{"compound": "tetragonal HgCu2SiS4", "space_group": "I-42m", "method": "DFT-r2SCAN", "phonon-induced slope of E_g(T) at 300 K without thermal expansion [meV/K]": -0.13, "band gap ZPR at fixed lattice parameters [meV]": -56, "explicit electron-phonon contribution to the E_g shift at 300 K (zero-point plus thermal) [meV]": -77}